First-principles data

CaCdV$_{2}$O$_{7}$ (C2, #5) by r²SCAN → average linear thermal expansion coefficient at 300 K 2.939 10⁻⁶/K, Grüneisen constant γ at 300 K 0.342, isobaric heat capacity at 300 K 206.1 J/(mol K), S(298.15 K) 236.4 J/(mol K)